{"compound": "Ga2MoV3C2", "space_group": "P3m1, No. 156", "method": "r²SCAN", "EFG Vzz (Mo) [×10²¹ V/m²]": 2.53, "EFG asymmetry (Mo)": 0.00, "unsigned quadrupole coupling constant (QCC) of Mo [MHz]": 1.35, "position of the highest-frequency peak in the molybdenum NQR spectrum [MHz]": 0.404}
{"compound": "Pd3Te", "space_group": "I-4, No. 82", "method": "r²SCAN", "EFG Vzz (Te) [×10²¹ V/m²]": 3.56, "EFG asymmetry (Te)": 0.87}